Simulation summary

PBEsol+D3 gives scheelite-type IKO<sub>4</sub> a unit-cell volume of 398.5 Å³ and a number of atoms in the cell of 24. r²SCAN predicts that CHfN<sub>3</sub>Zr<sub>3</sub> [Pm-3m] has a unit-cell volume (8 atoms) of 97.44 Å³. rigid-ion Morse (force field) gives orthorhombic BaO<sub>3</sub>Ti (remark: doubtful) a unit-cell volume of 128.3 Å³ and a number of atoms in the cell of 10. GGA-PBEsol predicts that the Ni-Pt-Ag-Al compound NiPtAgAl [F-43m] has a unit-cell volume (16 atoms) of 223.9 Å³.